DFT results

| formula | symmetry | theory | remark | result | experimental value |
|---|---|---|---|---|---|
| FeNb$_{4}$Te$_{4}$ | No. 72 | r2SCAN+rVV10 | the magnetic order is undecided | highest magnetic moment on any atom 1.78 μB; μ_0M_s 0.00 T; absolute spin polarisation at the Fermi level 0.00 %; energy gain of the FM state over the most stable alternative spin configuration -2 meV per magnetic atom | - |
| NaCoNiAl$_{3}$Si | No. 129 | r2SCAN meta-GGA | - | highest magnetic moment on any atom 1.20 μB; μ_0M_s 0.00 T; absolute spin polarisation at the Fermi level 0.00 %; energy gain of the FM state over the most stable alternative spin configuration -4.1 meV per magnetic atom | - |
| Sr$_{3}$HfV$_{2}$O$_{9}$ | No. 164 | r2SCAN meta-GGA | the magnetic order is undecided | highest magnetic moment on any atom 0.82 μB; μ_0M_s 0.13 T; absolute spin polarisation at the Fermi level 100 %; energy gain of the FM state over the most stable alternative spin configuration 1 meV per magnetic atom | - |
| ReMn$_{2}$GeC | No. 123 | r2SCAN meta-GGA | - | highest magnetic moment on any atom 2.89 μB; μ_0M_s 0.00 T; absolute spin polarisation at the Fermi level 0.00 %; energy gain of the FM state over the most stable alternative spin configuration -96 meV per magnetic atom | - |
| MnTi$_{2}$O$_{6}$ | No. 12 | r2SCAN+U | - | highest magnetic moment on any atom 2.58 μB; μ_0M_s 0.00 T; energy gain of the FM state over the most stable alternative spin configuration -3 meV per magnetic atom | - |
| hematite (diiron trioxide) | - | HSE06 hybrid DFT | - | highest magnetic moment on any atom 3.93 μB; μ_0M_s 0.00 T; energy gain of the FM state over the most stable alternative spin configuration -245 meV per magnetic atom | ordered moment = 5 μB (α, corundum, for Fe, approximate, neutron diffraction), saturation magnetisation = 0.003 T (α, canted antiferromagnet, weak net moment) |
| MnFe$_{3}$ScIn$_{3}$O$_{12}$ | No. 51 | r2SCAN+U+rVV10 | - | highest magnetic moment on any atom 3.85 μB; μ_0M_s 0.00 T; energy gain of the FM state over the most stable alternative spin configuration -190 meV per magnetic atom | - |
| PaCo$_{2}$Si$_{2}$ | No. 139 | r2SCAN meta-GGA | - | highest magnetic moment on any atom 0.92 μB; μ_0M_s 0.19 T; absolute spin polarisation at the Fermi level 21 %; energy gain of the FM state over the most stable alternative spin configuration 27 meV per magnetic atom | - |
| Pb$_{26}$CrSe$_{27}$ | No. 139 | HSEsol | the magnetic order is undecided | highest magnetic moment on any atom 3.66 μB; μ_0M_s 0.03 T | - |
| MnVO$_{4}$ | No. 15 | r2SCAN+U | - | highest magnetic moment on any atom 3.33 μB; μ_0M_s 0.00 T; energy gain of the FM state over the most stable alternative spin configuration -2 meV per magnetic atom | - |
| Li$_{3}$Nb$_{4}$VO$_{12}$ | No. 1 | r2SCAN meta-GGA | the magnetic order is undecided | highest magnetic moment on any atom 1.84 μB; μ_0M_s 0.11 T; absolute spin polarisation at the Fermi level 83 %; energy gain of the FM state over the most stable alternative spin configuration 7 meV per magnetic atom | - |
| NiTi$_{3}$S$_{6}$ | No. 148 | r2SCAN meta-GGA | - | highest magnetic moment on any atom 0.94 μB; μ_0M_s 0.02 T; absolute spin polarisation at the Fermi level 57 %; energy gain of the FM state over the most stable alternative spin configuration 14 meV per magnetic atom | - |
| V$_{3}$S$_{5}$ | No. 12 | r2SCAN meta-GGA | the magnetic order is undecided | highest magnetic moment on any atom 1.55 μB; μ_0M_s 0.01 T; absolute spin polarisation at the Fermi level 12 % | - |
| Cu$_{6}$VWSe$_{8}$ | No. 216 | r2SCAN+rVV10 | - | highest magnetic moment on any atom 0.95 μB; μ_0M_s 0.03 T; energy gain of the FM state over the most stable alternative spin configuration 8 meV per magnetic atom | - |
| Cu$_{3}$Te$_{4}$Cl$_{4}$ | No. 64 | r2SCAN+rVV10 | - | highest magnetic moment on any atom 0.48 μB; μ_0M_s 0.00 T; energy gain of the FM state over the most stable alternative spin configuration -7 meV per magnetic atom | - |
| AgUO$_{4}$ | No. 65 | r2SCAN meta-GGA | - | highest magnetic moment on any atom 0.37 μB; μ_0M_s 0.00 T; energy gain of the FM state over the most stable alternative spin configuration -40 meV per magnetic atom | - |